At the r2SCAN with HSE06 band edges level, the Mo5Si3/diamond (001) interface (remark: this method failed its lab check) shows an electron barrier of 4.35 eV and a hole barrier of 0.95 eV.
According to r2SCAN meta-GGA, monoclinic Nb2CuAs in No. 11 has a resistivity times mean free path along worst axis of 43.0 ×10⁻¹⁶ Ω m².
According to r2SCAN meta-GGA, orthorhombic Sr2RhPt in No. 38 has an interband ε2 (0.5 eV) of 9.3, an interband ε2 (0.75 eV) of 9.6, an interband ε2 (1 eV) of 14, an interband ε2 (1.25 eV) of 14, an interband ε2 (1.5 eV) of 12 and an interband ε2 (2 eV) of 13.
According to r2SCAN meta-GGA, HoReB4 in Pbam has a resistivity times mean free path along worst axis of 44.0 ×10⁻¹⁶ Ω m².
At the HSE06 + SOC level, electrons in MgGa2Se4 in I-4 shows a highest power factor over relaxation time (300 K) of 1.8 ×10¹⁰ W/(m K² s), a highest power factor over relaxation time (600 K) of 5.4 ×10¹⁰ W/(m K² s) and a highest power factor over relaxation time (900 K) of 17 ×10¹⁰ W/(m K² s).
According to HSE06 hybrid DFT, the (110) surface of CdSb2 in I4122 (ending in half a plane of Cd over 2 Sb, from the bulk band edges) has a surface ionization energy of 4.6 eV.
According to r2SCAN meta-GGA, orthorhombic platinum silicide(101) surface in No. 62 has a surface energy of 1.4 J/m2.
At the r2SCAN meta-GGA level, orthorhombic K3TcO3 in No. 63 shows a volume of 20 Å³/atom.
According to r2SCAN with HSE06 band edges, P on Si's site in CuInSiS4 in I-4 (remark: further charges may be stable) has a zero phonon line (hole capture at charge -1) of 2.05 eV, a relaxation energy (hole capture at charge -1) of 0.59 eV, a mean phonon energy (hole capture at charge -1) of 24 meV, a lower bound on the Huang Rhys factor (hole capture at charge -1) of 24.7, a classical barrier to nonradiative capture (hole capture at charge -1) of 0.91 eV and an emission peak if radiative (hole capture at charge -1) of 1.46 eV.
According to r2SCAN meta-GGA, tetragonal LuCr4Al8(110) surface in No. 139 (top layer a half layer of Cr, then 2 Al) has a tensile surface stress averaged over directions of 1.4 N/m.
At the r2SCAN meta-GGA level, orthorhombic barium metatantalate in No. 55 shows a hydrostatic bulk modulus of 125 GPa.
At the r2SCAN meta-GGA level, cubic RhPdCuSn in No. 216 shows a mean Bader basin volume (Rh) of 16.9 Å³, a mean Bader basin volume (Pd) of 16.3 Å³, a mean Bader basin volume (Cu) of 11.5 Å³ and a mean Bader basin volume (Sn) of 15.1 Å³.
At the r2SCAN meta-GGA level, La4MgGa in Pm shows a quadrupole coupling size (Ga) of 28.4 MHz and a highest NQR line (Ga) of 14.2 MHz.
At the r2SCAN meta-GGA level, the (100) surface of CaPd2GaGe in P4/nmm (6.2 Å film) shows a surface energy of 1.1 J/m2.
According to r2SCAN meta-GGA, interstitial N next to interstitial N in wurtzite GaN in P63mc has a binding energy (positive if they attract) (N_i(+1) + N_i(+1) → N_i–N_i(+2)) of 1.55 eV, a binding energy (positive if they attract) (N_i(0) + N_i(+1) → N_i–N_i(+1)) of 1.74 eV and a binding energy (positive if they attract) (N_i(0) + N_i(0) → N_i–N_i(0)) of 1.62 eV.
According to r2SCAN meta-GGA, the (10-10) surface of Zr6CoGa2 in P-62m has a surface energy of 1.8 J/m2.